DFT results

[r²SCAN] Y3Cu2Ga4 (C2/m): convex hull distance ΔE_hull = 1 meV per atom, cohesive energy = 4.14 eV/atom, density of states at the Fermi energy = 0.41 per eV per atom, unrenormalised electronic heat capacity coefficient = 8.73 mJ/(mol K²), crystal density = 6.36 g/cm^3
[r²SCAN] tetragonal In4Sn4Bi (I4/mmm, #139): convex hull distance ΔE_hull = 147 meV per atom, cohesive energy = 2.64 eV/atom, density of states at the Fermi energy = 0.46 per eV per atom, unrenormalised electronic heat capacity coefficient = 9.72 mJ/(mol K²), crystal density = 7.65 g/cm^3, formation energy with SOC = 0.133 eV/atom
[r²SCAN] tetragonal Nb5Rh4Zn (P4/mmm, #123): convex hull distance ΔE_hull = 84 meV per atom, cohesive energy = 5.91 eV/atom, density of states at the Fermi energy = 0.75 per eV per atom, unrenormalised electronic heat capacity coefficient = 17.6 mJ/(mol K²), crystal density = 9.97 g/cm^3
[r²SCAN] hexagonal YRuSn (P-62m, #189): convex hull distance ΔE_hull = 72 meV per atom, cohesive energy = 5.11 eV/atom, density of states at the Fermi energy = 0.64 per eV per atom, unrenormalised electronic heat capacity coefficient = 4.53 mJ/(mol K²), crystal density = 8.15 g/cm^3, formation energy with SOC = -0.551 eV/atom